Calculated properties

* Be4S3O [P-43m]: DFT (LDA) E_f -1.5 eV/atom
* TlBiTe2 [R3m]: DFT (PBEsol) E_f -0.3 eV/atom
* CsNa3PbO4 [P-1]: DFT (r2SCAN) E_f -1.4 eV/atom
* Ba3Zr2S7 [Cmcm]: r2SCAN+rVV10 E_f -2.2 eV/atom
* LaIrIn5 [P4/mmm]: hybrid DFT (HSE06) E_f -0.5 eV/atom
* CuNi3O4 [Cmmm]: r2SCAN+U E_f -1.1 eV/atom
* Mn4GaSiC2 [P-6m2]: DFT (r2SCAN) E_f -0.1 eV/atom
* CrPt4PdP [P4/mmm]: r2SCAN+rVV10 (remark: doubtful: it includes the strain energy of another functional's geometry) E_f -0.4 eV/atom